Calculated properties

Task: estimate the r²SCAN result for PbBe2Si2O7 (Pmn21).
Answer: total spin moment per formula unit 0.00 μB